DFT results

| Crystal | Space group | Theory | V/N [Å3/atom] |
|---|---|---|---|
| BaSiO3 | C2/c | DFT (r2SCAN) | 17 |
| Th-Pb compound Th7Pb | Fm-3m | DFT (r2SCAN) | 31 |
| CsNa2As (cesium sodium arsenide) | R-3m | DFT (r2SCAN) | 35 |
| Al2VS4 (aluminum vanadium sulfide) | P-3m1 | r2SCAN+rVV10 | 20 |